Formula  Space group  Theory  Result
cubic CdHfF$_{6}$  Fm-3m  r²SCAN  cell volume V (32 atoms) 600.3 Å³
Mo1 O8 Ru1 Sr2  I-4  r²SCAN  cell volume V 350.6 Å³; number of formula units Z 2; volume per atom 14.61 Å³
MoSb11As12Te36  Pm  r²SCAN+rVV10  volume of the unit cell (60 atoms) 1870 Å³
PtPdSi2  Pmc21  r²SCAN  unit cell volume (Z = 2) 119.6 Å³